Calculated properties

Within DFT-PBEsol, Al2ScN3 [Amm2] (remark: without LO-TO splitting) is found to have a top optical phonon of 827 cm⁻¹.
Within DFT-HSE06, ZrHfCSb [P6_3mc] (remark: without LO-TO splitting) is found to have a top optical phonon of 568 cm⁻¹.
Within DFT-r2SCAN, VTaTiO6 [P-42_1m] (remark: without LO-TO splitting) is found to have a top optical phonon of 833 cm⁻¹.
SbTlF6 [R-3] was studied in AM05 (remark: without LO-TO splitting), where its top optical phonon equals 581 cm⁻¹.
Sc3YO8 [Cm] (+0.8% isotropic strain within the (010) plane) was studied in DFT-r2SCAN (remark: without LO-TO splitting), where its top optical phonon equals 946 cm⁻¹.
Al2ZnTe2Se2 [C2] was studied in r²SCAN+rVV10 (remark: without LO-TO splitting), where its top optical phonon equals 358 cm⁻¹.
TiAg2CaF8 [P2/m] was studied in DFT-r2SCAN (remark: has imaginary modes; without LO-TO splitting), where its top optical phonon equals 586 cm⁻¹.
Within MACE-MPA-0 (machine-learned potential), Tl2YLaS4 [P2/m] (remark: without LO-TO splitting) is found to have a top optical phonon of 252 cm⁻¹.
Cu5Ru [R32] was studied in DFT-PBEsol (remark: without LO-TO splitting), where its top optical phonon equals 267 cm⁻¹.
Within DFT-PBEsol, AlGa3As3Sb [Amm2] (remark: without LO-TO splitting) is found to have a top optical phonon of 335 cm⁻¹.
Ru3SrO9 [P2_1/m] was studied in DFT-r2SCAN (remark: without LO-TO splitting), where its top optical phonon equals 722 cm⁻¹.
NaLiIn2Se4 [I-4] was studied in DFT-r2SCAN (remark: without LO-TO splitting), where its top optical phonon equals 284 cm⁻¹.
Hg3MgO4 [P-43m] was studied in DFT-HSE06 (remark: without LO-TO splitting), where its top optical phonon equals 497 cm⁻¹.
Within PET-OMAD-S (machine-learned potential), Ta4AlGe [I422] (remark: without LO-TO splitting) is found to have a top optical phonon of 416 cm⁻¹.
Ru3As7P5 [P1] ([010] axis strained by +3%, remaining dimensions unchanged) was studied in DFT-r2SCAN (remark: without LO-TO splitting), where its top optical phonon equals 412 cm⁻¹.
Pd2Ba2SiGe5 [Amm2] was studied in SevenNet-0 (machine-learned potential) (remark: without LO-TO splitting), where its top optical phonon equals 296 cm⁻¹.